r²SCAN gives hexagonal Hf10Mo3Si [P6_3/mmc] a net moment of 0.00 μB/formula unit.

RPBE predicts that orthorhombic CoPd3Ni2 [Amm2] (remark: another spin order may be lower) has a total magnetic moment of 4.44 μB per formula unit.

HSE gives rhombohedral La2H2TeF2 [R-3m] a magnetic moment of 0.00 μB/formula unit.

GGA-PBE gives Heusler Rh2MnSi a magnetic moment of 4.66 μB/formula unit.

r2SCAN+rVV10 predicts that tetragonal SrSe3 [P-42_1m] has a total spin moment of 0.00 μB/formula unit.

GGA-PBE predicts that rhombohedral LiCa2IO6 [R-3] has a magnetic moment per formula unit of 0.00 μB.

r²SCAN predicts that cubic Mo3Fe2CuN [Fd-3m] (remark: the magnetic order is undecided) has a net magnetic moment of 6.0 μB per formula unit.

HSE predicts that rhombohedral Si5C6 [R-3c] has a magnetic moment of 0.00 μB per formula unit.

r²SCAN predicts that Dy2RhGa3 [Cm] (remark: 4f moments left out) has a total magnetic moment of 0.00 μB per formula unit.

r²SCAN predicts that orthorhombic WCoNiRu [Pmmm] has a magnetic moment of 0.00 μB per formula unit.

PBE0 predicts that monoclinic HfO2 [C2/m] has a net magnetic moment of 0.00 μB per formula unit.

r2SCAN+rVV10 gives tetragonal KCoAs [P4/nmm] a magnetic moment of 0.00 μB/formula unit.